Calculated properties

According to r2SCAN+U, BaSm$_{2}$NiO$_{5}$ (Immm, no. 71) has a ΔH$_{f}$ of -3.07 eV per atom. At the PET-OMat-S (machine-learned potential) level, neutral Sn on the Mg site (SnMg) in SnYMg$_{2}$N (P4/mmm) (30-atom cell, from the pure elements) shows an E$_{form}$ of 1.71 eV. At the HSE level, I-42d CdSiAs2(110) on Fd-3m Ge(110) (remark: not checked against measurements) shows a valence band offset of CdSiAs$_{2}$ with respect to Ge of -0.79 eV and a conduction band offset of CdSiAs$_{2}$ with respect to Ge of -0.04 eV. At the HSE level, the Sb–B complex (SbGe–BGe) in diamond-cubic germanium (Fd-3m) shows a μ$_{spin}$(q = 0) of 0 μ_B. At the BLYP level, RbCdCl2Br (P4/mmm) (on the lattice of CsCdCl2Br) shows a bulk modulus of 20 GPa. At the r2SCAN+U level, Mn$_{3}$CoO$_{8}$ (R-3m) shows an average net Bader charge per Co atom of 1.66 e, an average net Bader charge per Mn atom of 1.99 e and an average net Bader charge per O atom of -0.95 e. At the r2SCAN shifted to the HSE06 gap level, K3NaO(NO2)2 (Immm) shows a refractive index extrapolated to infinite wavelength of 1.55, a high-frequency relative permittivity of 2.40, a refractive index at 589 nm of 1.57, a double refraction at long wavelengths of 0.252, a Δn(589 nm) of 0.193 and a direct absorption onset at α = 1 μm⁻¹ of 1.99 eV. At the r2SCAN+rVV10 level, a Bi (0001)/TiSi (210) (FeB type) stack shows a work of separation (WoS) of 0.81 J/m², a work of adhesion W$_{ad}$ (at most 2γ_metal) of 0.62 J/m², a contact angle θ of 0 degrees and an interface spacing of 2.36 Å. At the r2SCAN+D4 level, InB$_{4}$P$_{3}$As$_{2}$ (Imm2) shows a mean atomic volume of 14.6 Å³ per atom. At the r2SCAN with HSE06 band edges level, an O vacancy (VO) in In$_{8}$Ba$_{8}$O$_{19}$ (Cm) (site 4b at 0.22 0.11 0.26) (remark: further charges may be stable; Its formation energy is below zero at every Fermi level, so either the crystal takes up this defect in bulk, or a competing phase that would limit it isn't listed) shows an E$_{ZPL}$ (electron capture, initial charge +1) of 1.60 eV, a Franck–Condon shift for electron capture at charge +1 of 0.68 eV, an average phonon energy for electron capture in charge state +1 of 46 meV, a lower-bound Huang-Rhys factor for capture of an electron by the defect with charge +1 of 14.9, a classical barrier height E$_{b}$ for radiationless electron capture at defect charge +1 of 0.31 eV and a free-to-bound emission peak (radiative electron capture, initial q = +1) of 0.92 eV. At the HSE level, a (110)-oriented surface of InHg$_{2}$AgS$_{4}$ (I-42m) (terminated by a half layer of Hg$_{2}$S$_{2}$ over AgInS$_{2}$, from the bulk band edges) shows a surface ionisation energy of 6.37 eV. At the r2SCAN+rVV10 with HSE06 band edges level, P at the S position (PS) in bismuthinite (bismuth sulphide) (site 4c at 0.05 0.25 0.63, in the growth that favours it most) shows a defect formation energy of the +3 charge state for E$_{F}$ at the valence band edge of -1.90 eV, a defect formation energy of the +2 charge state for E$_{F}$ at the valence band edge of -0.27 eV, a defect formation energy of the +1 charge state for E$_{F}$ at the valence band edge of 0.28 eV, a defect formation energy of the 0 charge state for E$_{F}$ at the valence band edge of 1.81 eV and a defect formation energy of the -1 charge state for E$_{F}$ at the valence band edge of 2.00 eV. At the HSE level, the (11-20) surface of Mg2Y3In (P-3m1) (10.6 Å film) shows a work function φ of 3.67 eV. According to HSE, K2Mn(SeO4)2·2H2O (P-1) has a computed direct band gap of 4.22 eV. According to r2SCAN+rVV10, I4/mmm MoSi2(001) on I41/a BaWO4(001) has a shortest distance across the interface of 1.67 Å and a dipole potential step across the interface of 1.28 eV. According to r²SCAN, Y$_{4}$Si$_{7}$ (Pmm2) has a mean Bader basin volume V$_{Bader}$ of Y of 16.1 Å³ and a mean Bader basin volume V$_{Bader}$ of Si of 22.4 Å³. According to r²SCAN, PdIr$_{4}$La$_{2}$Ge$_{3}$ (P-4m2) has a Pd 4d electron count per atom (filled states) of 9.2, a barycentre of the filled part of the Pd 4d band referenced to the Fermi energy of -3.19 eV, a Ge 4s electron count per atom (filled states) of 1.4, a barycentre of the filled part of the Ge 4s band referenced to the Fermi energy of -9.47 eV, a Ge 4p electron count per atom (filled states) of 2.8 and a barycentre of the filled part of the Ge 4p band referenced to the Fermi energy of -4.08 eV. At the r²SCAN level, MgY$_{7}$ (Fm-3m) shows a small-sphere absorption in water over the 400–700 nm range of 25 μm²/μm³ and a small-sphere absorption in water over the 700–1350 nm range of 5.4 μm²/μm³. According to mBEEF, PdIrV (P6$_{3}$/mmc) (on the lattice of VIrCo) has a computed E$_{gap}$ of 0.00 eV. At the GGA-PBEsol level, P at the O position (PO) in cubic potassium metatantalate (1 in 24) shows a computed HOMO-LUMO gap of 0.000 eV. At the PBE0 level, ordered ZnIn$_{1.5}$Al$_{0.5}$O$_{4}$ (R-3m) shows a computed E$_{gap}$ of 4.04 eV. According to r²SCAN, La$_{2}$CN$_{3}$Cl (Cmmm) has an electron polaron coupling constant α of 2.66, a polaron binding energy E$_{pol}$ (electron) of 132 meV, an electron polaron effective mass of 1.8 mₑ, a hole–LO-phonon Fröhlich coupling α$_{h}$ of 3.16, a polaron binding energy for holes of 159 meV and a m$_{pol}$ (holes) of 3.0 mₑ. According to r²SCAN, Ga$_{4}$Ni$_{9}$Mn$_{3}$ (P4/mmm) has a magnetic moment of 0.95 μ_B/atom. According to r²SCAN, Sn$_{2}$Ir$_{2}$Ba (P4/nmm) has a mean Bader basin volume V$_{Bader}$ of Ba of 24.4 Å³, a mean Bader basin volume V$_{Bader}$ of Ir of 25.9 Å³ and a mean Bader basin volume V$_{Bader}$ of Sn of 20.0 Å³.